Simulation summary

| formula | symmetry | system | method | BE relative to the VBM [eV] | core-level shift (CLS) [eV] | core-level shift excluding final-state screening [eV] | final-state part of the XPS binding energy shift [eV] |
|---|---|---|---|---|---|---|---|
| Ca4 O6 Pd1 | R3̄c | O 1s photoelectron line, reference: IrO2, in space group 136 | DFT-r2SCAN | 528.02 | -1.98 | -3.13 | 1.15 |